DFT results

When orthorhombic Sr-Bi compound Sr3Bi4 in No. 43 is calculated with PBE, the volume of the unit cell is 2143 Å³, the number of formula units Z is 8 and the volume per atom is 38.27 Å³. When monoclinic Li2MgSiO4 in No. 7 is calculated with PBEsol, the unit cell volume is 164.8 Å³ and the number of atoms in the cell is 16. We ran r2SCAN on orthorhombic potassium tantalum vanadium nitride (K2TaVN4) in No. 61 and found that its unit cell volume (64 atoms) is 1086 Å³. When orthorhombic W-Os compound WOs3 in No. 59 is calculated with MACE-MPA-0 (machine-learned potential), the conventional cell volume (Z = 2) is 118.2 Å³ and the volume per atom is 14.78 Å³.